Formula & Space group & Case & Theory & Remark & Result \\
\hline
KGdGeS$_{4}$ & P2$_{1}$, #4 & T/K = 600 & r2SCAN+rVV10 & - & median velocity of phonons carrying heat along the worst-conducting direction 1.1 km s⁻¹; median relaxation time of heat-carrying phonons along the lowest-κ direction 5.9 ps \\
Zr$_{3}$Mo$_{13}$ & Amm2, #38 & - & r2SCAN+SOC & doubtful: it includes the strain energy of another functional's geometry & formation enthalpy 0.02 eV per atom \\
RuPt$_{14}$Pd & P4/mmm, #123 & neutral $\mathrm{V_{Pt}}$ (site 2 of 5), calculated in a cell of 32 atoms & GGA-PBEsol & - & DOS near E$_{F}$ (about ±0.4 eV) 1.484 states/eV per atom \\
Ti$_{4}$TaAl$_{3}$ & P4/mmm, #123 & - & r²SCAN & - & net spin moment 0.00 Bohr magnetons per atom \\
barium hexafluorotitanate & R-3m, #166 & $\mathrm{V_{F}}$ & HSE & - & donor level (0/+) above E$_{v}$ 5.37 eV; donor ionization energy (0/+) 1.35 eV \\
ordered Mg$_{0.2}$Cd$_{0.8}$Cu (111) surface & P4/mmm, #123 & - & r²SCAN & - & surface energy γ 1.09 J/m^2 \\
In$_{4}$SiS$_{4}$ & Cc, #9 & - & r2SCAN + SOC & The undoped crystal's own electrons and holes change the coefficient by 10 μV/K or more up to 10¹⁸ per cm³ at 900 K, and the second set's often at heavier doping and lower temperature too. Those values hang on the gap, and on giving electrons and holes the same relaxation time. r2SCAN usually makes a gap too narrow. HSE06 gives these bands a gap of 1.18 eV & intrinsic conductivity per unit relaxation time (σ/τ) along the best-conducting principal axis at T = 600 K 0.0011 ×10¹⁸ per Ω m s; intrinsic conductivity per unit relaxation time (σ/τ) along the best-conducting principal axis at T = 900 K 0.044 ×10¹⁸ per Ω m s; electrical conductivity divided by relaxation time (undoped, second-best conducting axis, 600 K) 0.00076 ×10¹⁸ per Ω m s; electrical conductivity divided by relaxation time (undoped, second-best conducting axis, 900 K) 0.030 ×10¹⁸ per Ω m s; undoped σ/τ along the least conducting axis at 600 K 0.00032 ×10¹⁸ per Ω m s; undoped σ/τ along the least conducting axis at 900 K 0.013 ×10¹⁸ per Ω m s \\
CuCoMn4S8 & F-43m, No. 216 & - & r²SCAN & - & Cu 3d orbital occupancy per atom 9.6; occupied Cu 3d band centre relative to E$_{F}$ -2.73 eV; Co 3d orbital occupancy per atom 7.5; occupied Co 3d band centre relative to E$_{F}$ -2.71 eV; Mn 3d orbital occupancy per atom 5.2; occupied Mn 3d band centre relative to E$_{F}$ -3.66 eV \\
C$_{8}$H$_{6}$BrIN$_{2}$O$_{3}$ & P-1, #2 & - & r2SCAN+rVV10 & - & shear modulus 7.0 GPa; Young's modulus E 18.2 GPa; negative ratio of transverse to axial strain 0.30; ρ 2.49 g cm⁻³; bulk modulus (K) 13.0 GPa; Ranganathan–Ostoja-Starzewski anisotropy index 5.9 \\
tetradymite-type Bi$_{2}$TeSe$_{2}$ & - & $\mathrm{Se_{Te}}$ & DD-RSH-CAM & - & transition level (0/2+) above E$_{v}$ 0.14 eV; transition level (0/2+) below E$_{c}$ 0.94 eV \\
Ca2MgO3 & P-3m1 & - & GGA-PBEsol & - & lowest optical phonon frequency at Γ (imaginary shown as negative) 162.4 cm^-1 \\
I4/mmm Ba3In2O6(001) on P42/mnm GeO2(100) & - & - & r2SCAN+rVV10 with HSE06 band edges & - & valence band lineup (Ba$_{3}$In$_{2}$O$_{6}$ measured from GeO$_{2}$) 0.48 eV; conduction band lineup (Ba$_{3}$In$_{2}$O$_{6}$ measured from GeO$_{2}$) -1.15 eV \\